Crystal & Symmetry & Functional & Result \\
\hline
La3BiO7 & Cmcm & r2SCAN & electron mass (along b) 0.74 m_e; electron mass (along c) 0.96 m_e; electron mass (along a) 1.0 m_e \\
Cr4GeS8 & F-43m & r2SCAN & density 3.71 g/cm³; energy above competing phases 18 meV/atom; cohesive energy 4.05 eV/atom \\
Nb12CdSb3 & Fm-3 & r2SCAN & bulk modulus 172 GPa \\
KNa2ScI6 & R3 & r²SCAN+rVV10 & field gradient Vzz (K) 0.174 ×10²¹ V/m²; field gradient's asymmetry (K) 0.00; quadrupole coupling size (K) 0.254 MHz; highest NQR line (K) 0.127 MHz; field gradient Vzz (Sc) -0.156 ×10²¹ V/m²; field gradient's asymmetry (Sc) 0.00 \\